First-principles data

When a (1-10) slab of triclinic CuLu3O6 (space group P-1) (O termination above O and O, from the bulk band edges) is calculated with r2SCAN, the surface electron affinity χ is 5.5 eV.